Calculated properties

* Ba2Cu12Zn5 intermetallic in R-3m: DFT (r2SCAN) width of the photon-energy range with hyperbolic dispersion 0.00 eV, mean ε2 over 800–2500 nm (interband only, no Drude term) 54
* CaRuAl11 intermetallic in C2/m: DFT (r2SCAN) width of the photon-energy range with hyperbolic dispersion 0.00 eV, mean ε2 over 800–2500 nm (interband only, no Drude term) 68
* BaCa2Zn2 intermetallic in Cmmm: DFT (r2SCAN) width of the photon-energy range with hyperbolic dispersion 0.00 eV, mean ε2 over 800–2500 nm (interband only, no Drude term) 26
* Y6Se3S2 in C2/m: DFT (r2SCAN) width of the photon-energy range with hyperbolic dispersion 0.00 eV, mean ε2 over 800–2500 nm (interband only, no Drude term) 32
* lanthanum gallium germanide LaGaGe2 in P4/mmm: DFT (r2SCAN) width of the photon-energy range with hyperbolic dispersion 0.00 eV, mean ε2 over 800–2500 nm (interband only, no Drude term) 62
* MgAu3Al2 intermetallic in P4/mmm: DFT (r2SCAN) width of the photon-energy range with hyperbolic dispersion 0.00 eV, mean ε2 over 800–2500 nm (interband only, no Drude term) 46
* lithium lanthanum platinum germanide LiLa2Pt4Ge3 in P-4m2: DFT (r2SCAN) width of the photon-energy range with hyperbolic dispersion 0.00 eV, mean ε2 over 800–2500 nm (interband only, no Drude term) 33
* Na2MnOsO6 in I4/m: r2SCAN+U width of the photon-energy range with hyperbolic dispersion 0.00 eV, mean ε2 over 800–2500 nm (interband only, no Drude term) 2.5